Simulation summary

Ta2GeSi3 (space group P4mm) by r2SCAN+SOC => cell volume V 89.33 Å³, number of formula units Z 1
cubic intermetallic Co3IrAl4 (space group Im-3m, no. 229) by DFT (PBEsol) => cell volume V 190.6 Å³, number of formula units Z 2, volume per atom 11.91 Å³